Computed values

When chalcopyrite BeP2Sn is calculated with an optimally tuned hybrid (PBE-based, with a spin-orbit correction), the computed lowest direct band gap minus fundamental band gap from the optimally tuned hybrid is 0.13 eV.

When F6RbSb [R-3, No. 148] is calculated with an optimally tuned hybrid (PBE-based, with a spin-orbit correction), the computed lowest direct band gap minus fundamental band gap from the optimally tuned hybrid is 0.08 eV.

When MgZn2P2 [P-3m1] is calculated with an optimally tuned hybrid (PBE-based, with a spin-orbit correction), the computed lowest direct band gap minus fundamental band gap from the optimally tuned hybrid is 0.90 eV.

When gahnite (Al2O4Zn) is calculated with an optimally tuned hybrid (PBE-based, with a spin-orbit correction), the computed lowest direct band gap minus fundamental band gap from the optimally tuned hybrid is 0.00 eV.